Boltzmann equation in the hybrid HSE06 run on Al2GeSe in I-42d finished: share of the lattice thermal conductivity that is tunnelling between modes at 300 K by the Boltzmann equation in HSE06 = 1.13 %, ratio of the best direction's lattice thermal conductivity to the worst's at 300 K by the Boltzmann equation in HSE06 = 1.07, lattice thermal conductivity in its worst direction at 300 K by the Boltzmann equation in HSE06 = 21.21 W/(m K), mean width of the phonons, as a share of their frequency, at 300 K by the Boltzmann equation in HSE06 = 0.80 %, mean lattice thermal conductivity at 300 K by the Boltzmann equation in HSE06 = 22.15 W/(m K), mean lattice thermal conductivity in HSE06 at 300 K in grains of 20 nm = 4.18 W/(m K)
Boltzmann equation in the hybrid HSE06 run on Ag1 Al1 Cd2 S4 in I-42m finished: share of the lattice thermal conductivity that is tunnelling between modes at 300 K by the Boltzmann equation in HSE06 = 3.14 %, ratio of the lattice thermal conductivity in HSE06 at 300 K in the best direction to that in the worst = 1.04, lattice thermal conductivity in HSE06 at 300 K in the worst direction = 2.77 W/(m K), mean width of the phonons, as a share of their frequency, in HSE06 at 300 K = 2.5 %, mean lattice thermal conductivity at 300 K by the Boltzmann equation in HSE06 = 2.85 W/(m K)
Boltzmann equation in the hybrid HSE06 run on Bi1 In1 O2 in P6_3/mmc finished: share of the lattice thermal conductivity that is tunnelling between modes at 300 K by the Boltzmann equation in HSE06 = 3.46 %, mean width of the phonons, as a share of their frequency, at 300 K by the Boltzmann equation in HSE06 = 3.96 %